Computed values

We ran r2SCAN on Ru$_6$Si in R-3m and found that its cell volume V (hexagonal axes) is 280.1 Å³, its number of formula units Z is 3 and its volume per atom is 13.34 Å³.
We ran r2SCAN+U on Rb$_2$Ni$_3$SbO$_8$ in P-1 and found that its volume of the unit cell is 199.8 Å³ and its number of atoms in the cell is 14.
When Cs$_2$TeI$_6$ in Fm-3m is calculated with PBEsol, the unit-cell volume is 1564 Å³ and the number of atoms in the cell is 36.
We ran PBE on HfV$_2$NbN$_4$ in P-6m2 and found that its volume of the unit cell is 79.80 Å³ and its number of formula units Z is 1.
We ran r2SCAN on melilite-type Nd$_2$Be$_2$GeO$_7$ and found that its conventional cell volume (Z = 2) is 282.0 Å³.
We ran r2SCAN on RbPt5Ge2 in Immm and found that its unit cell volume (16 atoms) is 292.0 Å³ and its volume per atom is 18.25 Å³.
When L21 Rh$_2$MnGe is calculated with PBE, the volume of the unit cell (16 atoms) is 223.2 Å³.
We ran PET-OMAD-S (machine-learned potential) on HfTaSiGe in Pmm2 (remark: doubtful: it relaxed to a cell whose proportions differ from the given one's by over 8%) and found that its conventional cell volume is 135.9 Å³ and its number of atoms in the cell is 8.